Simulation summary

Ni2CoCuSn4 (P-3m1, #164) by SevenNet-l3i5 (machine-learned potential) => volume of the unit cell 141.7 Å³, number of atoms in the cell 8, volume per atom 17.71 Å³
Ba4CaSe5 (R-3m, #166) by MACE-MPA-0 (machine-learned potential) => volume of the unit cell (hexagonal axes) 1049 Å³, number of formula units Z 3
rock-salt LiBr (Fm-3m) by DFT-PBEsol => volume of the unit cell (8 atoms) 158.3 Å³, volume per atom 19.79 Å³
Co2RuSb4 (Pc) by r²SCAN+rVV10 => volume of the unit cell (14 atoms) 266.7 Å³